{"compound": "K2Se2", "space_group": "#189", "method": "an independent-particle absorption spectrum (r2SCAN+rVV10, shifted to HSE06's gap)", "remark": "by direct transitions alone, 2.36 eV above the indirect gap", "photon energy at α = 1 × 10⁴ cm⁻¹ [eV]": 4.04}
{"compound": "pyrochlore Y2Pt2O7", "system": "gap: HSE06, wavelength: 275, thickness: 500", "method": "r2SCAN with independent particles and HSE06's gap, where absorption reaches 1 per μm", "remark": "by direct transitions alone, 0.58 eV above the indirect gap", "photon energy at α = 1 × 10⁴ cm⁻¹ [eV]": 3.77}